Computed values

WN2 (P6422)
functional: r2SCAN
cell volume V (Z = 3): 186.7 Å³

LaRu2Ge2 (I4/mmm)
functional: PBEsol
conventional cell volume: 183.3 Å³
number of atoms in the cell: 10